{"compound": "ordered Sr0.25Ca0.75S", "space_group": "Cmmm", "method": "DFT-r2SCAN", "static permittivity": 11.0}
{"compound": "interface of Zn0.875Mg0.125O with ZnO grown on GaN(0001)", "method": "HSE06 + SOC", "remark": "this method failed a lab check: barrier for holes", "hole barrier from the first layer into the second [eV]": -0.106}
{"compound": "film of Sn (100) on Nb2O5 (110) (B-type pentoxide structure)", "method": "r2SCAN+rVV10", "remark": "this method failed a lab check: a work of adhesion's change between two substrates", "work of separation [J/m²]": 0.58, "work of adhesion (at most twice the metal's surface energy) [J/m²]": 0.58, "contact angle [degrees]": 92}
{"compound": "AuZn13", "space_group": "C2/m", "method": "DFT-r2SCAN", "resistivity times mean free path along worst axis [×10⁻¹⁶ Ω m²]": 17.5}
{"compound": "CuIrS2", "space_group": "P2/m", "method": "DFT-r2SCAN", "hole mass (at 16° from the normal to the bc plane) [m_e]": 1.1, "hole mass (at 16° from c) [m_e]": 1.4, "hole mass (along b) [m_e]": 1.9}
{"compound": "ordered NbW0.5Mo0.5", "space_group": "Pmmm", "method": "DFT-PBEsol", "density of states within about 0.2 eV of the Fermi level [states/eV per atom]": 0.618, "mean Fermi velocity [10⁵ m/s]": 7.308, "shear modulus (Hill average) [GPa]": 86.55, "Young's modulus (Hill average) [GPa]": 232.1, "Poisson's ratio (Hill average)": 0.341, "longitudinal speed of sound in a polycrystal [km/s]": 5.504}
{"compound": "Sc8Sn4TeSe3", "space_group": "R-3m", "method": "DFT-PBEsol", "elastic constant C44 [GPa]": 60.74, "Poisson's ratio (Hill average)": 0.348, "longitudinal speed of sound in a polycrystal [km/s]": 4.354, "transverse speed of sound in a polycrystal [km/s]": 2.102, "elastic Debye temperature [K]": 248.5}
{"compound": "Zn2Sn2As3P", "space_group": "C2", "method": "r2SCAN+rVV10 and r2SCAN", "strongest infrared line [cm-1]": 327, "strongest infrared line's intensity [km/mol]": 261, "total infrared intensity [km/mol]": 1631, "highest polar longitudinal frequency [cm-1]": 336}
{"compound": "HfTi3", "space_group": "R-3m", "system": "j: 0.2, double counting: fixed, bands: pbesol, kelvin: 600", "method": "PBEsol+DMFT at 600 K with J = 0.2 eV and a fixed double counting, paramagnetic", "paramagnet's gap by DMFT [eV]": 0.0, "mass enhancement by DMFT": 1.19, "electronic heat capacity coefficient γ by DMFT, per formula unit [mJ/(mol K²)]": 22.3, "paramagnet's largest lasting local moment along one axis by DMFT [μB]": 0.31, "largest instantaneous local moment along one axis by DMFT [μB]": 1.57}
{"compound": "RuCoNiAl3", "space_group": "P4mm", "system": "-1% biaxial strain in the (001) plane", "method": "DFT-PBEsol", "energy relative to the unstrained cell [meV/atom]": 2.502, "mean in-plane stress, positive in tension [GPa]": -3.454}
{"compound": "TaRu3", "space_group": "Imm2", "system": "Mössbauer hyperfine parameters of 99Ru", "method": "DFT-r2SCAN", "mean isomer shift against Ru metal [mm/s]": 0.01}
{"compound": "Pt2Ge3", "space_group": "Pnma", "method": "DFT-r2SCAN", "calculated band gap with spin-orbit coupling [eV]": 0.00}
{"compound": "Li5TaO5", "space_group": "C2/m", "system": "lithium-site cobalt, site 4i at 0.29 0 0.15, in the growth that favours it most", "method": "r2SCAN with HSE06 band edges", "formation energy with Fermi level at valence band top (charge +4) [eV]": -5.33, "formation energy with Fermi level at valence band top (charge +3) [eV]": -4.92, "formation energy with Fermi level at valence band top (charge +2) [eV]": -3.98, "formation energy with Fermi level at valence band top (charge +1) [eV]": -1.95, "formation energy with Fermi level at valence band top (charge 0) [eV]": 1.87, "formation energy with Fermi level at valence band top (charge -1) [eV]": 6.46}
{"compound": "Y6PtO12", "space_group": "R-3", "method": "DFT-r2SCAN", "mean Bader basin volume (Y) [Å³]": 12.4, "mean Bader basin volume (Pt) [Å³]": 11.8, "mean Bader basin volume (O) [Å³]": 14.2}
{"compound": "InGaZnO4", "space_group": "P2/m", "system": "Ga on Zn's site next to a vacancy of In, an ordered alloy", "method": "DFT-HSE06", "remark": "the host may rearrange around Ga_Zn–v_In(+1); Ga_Zn–v_In can rearrange into a lower defect", "transition level above valence band (+1/-1) [eV]": 1.00, "transition level below conduction band (+1/-1) [eV]": 1.98}
{"compound": "CuIn3P2Te2", "space_group": "P-4m2", "system": "indium-site neodymium, site 2f at 0.5 0.5 0.26, in the growth that favours it most", "method": "r2SCAN+rVV10 with HSE06 band edges", "formation energy with Fermi level at valence band top (charge 0) [eV]": 1.77}